KMo₃S₃ (potassium molybdenum sulfide) (P6₃/m)
functional: DFT-PBE
unit cell volume (Z = 2): 310.8 Å³

monoclinic iron orthoniobate (P2/c)
functional: DFT-r2SCAN
conventional cell volume: 130.6 Å³
number of formula units Z: 2

Zr₂TaGe₂ (zirconium tantalum germanide) (P4/mbm)
functional: DFT-r2SCAN
unit-cell volume (10 atoms): 183.7 Å³

Zr₂VC₃ (zirconium vanadium carbide) (I4/mmm)
functional: PET-OMat-S (machine-learned potential)
unit cell volume (12 atoms): 141.8 Å³

Y3Sc7Ir4 (C2/m)
functional: DFT-r2SCAN
unit cell volume: 622.2 Å³
number of atoms in the cell: 28

In5P4Sb (R3m)
functional: DFT-r2SCAN
unit-cell volume (hexagonal axes): 825.0 Å³
number of atoms in the cell: 30

LiAlS₂ (lithium aluminum disulfide) (Pmc2₁)
functional: r2SCAN+rVV10
volume of the unit cell: 156.1 Å³
number of atoms in the cell: 8
volume per atom: 19.51 Å³

Mn3Pd2 (P4/mmm)
functional: PET-OMat-S (machine-learned potential)
remark: not the ground state
unit cell volume (Z = 2): 147.1 Å³